Simulation summary

compound, system, functional, acceptor transition level of the defect above the valence band maximum (HSE06) [eV], HSE06 energy separation between the deepest defect level and the nearest band edge [eV], impurity donor depth below the bottom of the conduction band with the HSE06 hybrid functional [eV]
α-magnesium orthogermanate, F at the O position, the study of a defect in HSE06 (with r2SCAN's lattice and size correction), 4.46, 1.39, 1.39